## monolayer PbI2 on AuAl2(111)
r²SCAN+rVV10 results
W_ad (unrelaxed): 0.276 J m⁻²
interlayer distance: 3.145 Å
contact work function: 4.364 eV
shift of the vacuum level caused by the 2D overlayer: -0.376 eV

## Mg₂NbRh₃ [P-3m1]
DFT-r2SCAN results
elastic stiffness C11: 285 GPa
elastic stiffness C12: 124 GPa
elastic stiffness C13: 108 GPa
elastic stiffness C33: 278 GPa
elastic stiffness C44: 79.5 GPa
elastic stiffness C14: 5.1 GPa

## tetragonal Nb₅Ge₃
DFT-HSE06 results
magnetic moment: 0.0 μB/atom

## Rb2CuFeCl6 [Fm-3m]
r²SCAN+U results
Cl 3p orbital occupancy per atom: 5.6
normalized first moment of the occupied Cl 3p projected density of states about the VBM: -3.16 eV

## americium(III) oxybromide (AmOBr) [P4/nmm]
DFT-r2SCAN results
L* value: 43
redness (a*): -2
colour coordinate b*: -3
CIELAB chroma C*: 4

## BaHf(PO₄)₂ [C2/m]
DFT-r2SCAN results
B/G: 1.66
longitudinal sound velocity v_L: 4.93 km/s
transverse acoustic velocity: 2.85 km/s
Debye-averaged speed of sound: 3.16 km/s
T_Debye: 382 K
glass limit of κ_lat: 0.98 W/mK

## Mg₃Pt₂Au [P4/mmm], neutral missing platinum atom (v_Pt), periodic cell with 54 atoms
DFT-r2SCAN results
DOS within ~0.4 eV of E_F: 0.249 states/eV per atom

## Sr₄AgAu [P4/mmm]
DFT-r2SCAN results
remark: elastically unstable
elastic stiffness C11: 28.1 GPa
elastic stiffness C12: 31.4 GPa
elastic stiffness C13: 10.4 GPa
elastic stiffness C33: 48.0 GPa
elastic stiffness C44: 1.4 GPa
elastic stiffness C66: 19.3 GPa

## Rh2PtIn [I4/mmm]
DFT-r2SCAN results
plasma energy: 3.76 eV
Fermi velocity v_F (rms): 3.04 ×10⁵ m/s
interconnect figure of merit ρλ: 13.1 ×10⁻¹⁶ Ω m²
ω_p,min: 3.67 eV
maximum plasma energy ħω_p: 3.81 eV
ρλ product along the best axis: 12.0 ×10⁻¹⁶ Ω m²

## Bi/Si(100) interface
DFT-r2SCAN results
interface energy E_int: 0.65 J m⁻²

## TiO(IO₃)₂ [Cmc2₁]
r²SCAN+rVV10 results
absolute value of the nuclear quadrupole coupling constant of iodine: 973 MHz
maximum iodine nuclear quadrupole resonance (NQR) frequency: 286 MHz

## BaGe2NbN5 [P63/mmc], no spin
DFT-r2SCAN results
crystal density: 5.48 g/cm^3
cohesive energy: 5.04 eV per atom